Computed values

| compound | space group | case | functional | remark | result |
|---|---|---|---|---|---|
| Re2O5(SO4)2 | Pba2 | - | r2SCAN+rVV10 | - | calculated bandgap energy 2.9 eV |
| potassium cadmium fluoride KCd2F5 | Immm | neutral F-site vacancy (V_F) (3-fold site), 32-atom supercell, referenced to the pure elements | hybrid DFT (HSE06) | doubtful: it includes the strain energy of another functional's geometry | defect formation energy 5.1 eV |
| beta-gallium oxide | C2/m | Al-on-Ga substitution adjacent to interstitial O (Al_Ga–O_i) | hybrid DFT (HSE06) | the host may rearrange around Al_Ga–O_i(+2); shallow levels aren't counted | maximum stable defect charge q 2 e |
| Ta2WMo2Si3 | C2/c | Ti substituting for Ta, 1 in 8 | optB88-vdW | doubtful: it includes the strain energy of another functional's geometry | ΔE_sub -0.5 eV |